crystal	space group	functional	result
tetragonal Ca2Pd5Bi	I4mm	r2SCAN	ε_2^inter(0.5 eV) 41; ε_2^inter(0.75 eV) 46; ε_2^inter(1 eV) 44; ε_2^inter(1.25 eV) 32; ε_2^inter(1.5 eV) 29; ε_2^inter(2 eV) 16
rhombohedral ZrNb2V9	R-3m	r2SCAN	ε_2^inter(0.5 eV) 135; ε_2^inter(0.75 eV) 71; ε_2^inter(1 eV) 50; ε_2^inter(1.25 eV) 39; ε_2^inter(1.5 eV) 35; ε_2^inter(2 eV) 30
tetragonal BiO2 (dibismuth tetroxide)	P42/mnm	r2SCAN	ε_2^inter(3 eV) 5.1; ε_2^inter(5 eV) 3.4
orthorhombic V4C3	Cmmm	r2SCAN	ε_2^inter(3 eV) 13; ε_2^inter(5 eV) 11
monoclinic BaPt2Ge2	C2/m	r2SCAN	ε_2^inter(0.5 eV) 12; ε_2^inter(0.75 eV) 12; ε_2^inter(1 eV) 14; ε_2^inter(1.25 eV) 15; ε_2^inter(1.5 eV) 17; ε_2^inter(2 eV) 18
SrNiCu3	Cmcm	r2SCAN	ε_2^inter(0.5 eV) 89; ε_2^inter(0.75 eV) 62; ε_2^inter(1 eV) 42; ε_2^inter(1.25 eV) 25; ε_2^inter(1.5 eV) 21; ε_2^inter(2 eV) 15
monoclinic Sr2Au2Zn	C2/m	r2SCAN	ε_2^inter(3 eV) 5.8; ε_2^inter(5 eV) 4.8
rhombohedral MgPt4CuGa2	R-3m	r2SCAN	ε_2^inter(0.5 eV) 44; ε_2^inter(0.75 eV) 14; ε_2^inter(1 eV) 12; ε_2^inter(1.25 eV) 13; ε_2^inter(1.5 eV) 12; ε_2^inter(2 eV) 9.0
monoclinic TaAs2 (tantalum diarsenide)	C2/m	r2SCAN	ε_2^inter(3 eV) 19; ε_2^inter(5 eV) 18
cubic K2MgNpO6	Fm-3m	r2SCAN	ε_2^inter(3 eV) 3.4; ε_2^inter(5 eV) 3.1
tetragonal YPd5Ga2	I4/mmm	r2SCAN	ε_2^inter(0.5 eV) 27; ε_2^inter(0.75 eV) 37; ε_2^inter(1 eV) 25; ε_2^inter(1.25 eV) 24; ε_2^inter(1.5 eV) 28; ε_2^inter(2 eV) 18
trigonal PbAlTeO6	P-31c	r2SCAN	ε_2^inter(3 eV) 3.6; ε_2^inter(5 eV) 0.50
Ni3RuB2	C2/m	r2SCAN	ε_2^inter(0.5 eV) 103; ε_2^inter(0.75 eV) 65; ε_2^inter(1 eV) 54; ε_2^inter(1.25 eV) 41; ε_2^inter(1.5 eV) 31; ε_2^inter(2 eV) 16
cubic CaRh2	Fd-3m	r2SCAN	ε_2^inter(0.5 eV) 61; ε_2^inter(0.75 eV) 45; ε_2^inter(1 eV) 53; ε_2^inter(1.25 eV) 61; ε_2^inter(1.5 eV) 44; ε_2^inter(2 eV) 18
hexagonal ordered CaMg0.5Zn1.5	P63/mmc	r2SCAN	ε_2^inter(3 eV) 3.4; ε_2^inter(5 eV) 3.9
tetragonal Ca2Ir3AlSi4	P-4m2	r2SCAN	ε_2^inter(0.5 eV) 93; ε_2^inter(0.75 eV) 46; ε_2^inter(1 eV) 33; ε_2^inter(1.25 eV) 30; ε_2^inter(1.5 eV) 20; ε_2^inter(2 eV) 12